Calculated properties

At the r2SCAN+rVV10 level, Pm-3m KMnF3(100) on Pm-3m BaSnO3(100) shows an interfacial work of separation of 1.78 J/m^2, a shortest interfacial contact distance of 2.00 Å and an interface dipole (ID) of 1.45 eV. At the r2SCAN+rVV10 level, a film of Sn(100) on Nb2C(011) shows an interfacial work of separation of 2.30 J/m^2, a shortest interfacial contact distance of 2.36 Å and a contact potential difference Φ(film) − Φ(substrate) of 0.143 eV. At the r2SCAN+rVV10 level, a film of ScGe(010) on CuAlS2(110) (remark: this method failed a lab check: work of separation) shows an interfacial work of separation of 1.31 J/m^2. According to r2SCAN+rVV10, a film of TiAl(001) on Ta2C(01-11) has an interfacial work of separation of 4.26 J/m^2, a shortest interfacial contact distance of 2.17 Å and a contact potential difference Φ(film) − Φ(substrate) of 0.117 eV. At the r2SCAN+rVV10 level, a film of LaH2(110) on Sc2O3(110) (remark: this method failed a lab check: work of separation) shows an interfacial work of separation of 1.21 J/m^2. According to r2SCAN+rVV10, a film of Ga(100) on ZnF2(100) (remark: this method failed a lab check: work of separation) has an interfacial work of separation of 0.27 J/m^2. At the r2SCAN+rVV10 level, a film of BaNbO3(100) on PdAs2(100) shows an interfacial work of separation of 1.67 J/m^2, a shortest interfacial contact distance of 2.65 Å and a contact potential difference Φ(film) − Φ(substrate) of -2.51 eV. According to r2SCAN+rVV10, a film of V(100) on PdSb2(100) has an interfacial work of separation of 2.86 J/m^2, a shortest interfacial contact distance of 2.63 Å and a contact potential difference Φ(film) − Φ(substrate) of -0.589 eV. According to r2SCAN+rVV10, a film of Ag(111) on NaLuS2(10-14), coincidence cell 3 (remark: this method failed a lab check: work of separation) has an interfacial work of separation of 0.761 J/m^2. According to r2SCAN+rVV10, Cmce Ba5Sb4(100) on P4/nmm BaHBr(001), fit 2 has an interfacial work of separation of 0.447 J/m^2, a shortest interfacial contact distance of 3.40 Å and an interface dipole (ID) of 0.412 eV. At the r2SCAN+rVV10 level, a film of ScGe2(021) on PtCoO2(0001) shows an interfacial work of separation of 5.07 J/m^2, a shortest interfacial contact distance of 2.29 Å and a contact potential difference Φ(film) − Φ(substrate) of -0.537 eV. According to r2SCAN+rVV10, Pnma Ba3GeO(010) on P-3m1 Nd2O2S(01-11) has an interfacial work of separation of 0.61 J/m^2, a shortest interfacial contact distance of 2.34 Å and an interface dipole (ID) of -0.66 eV.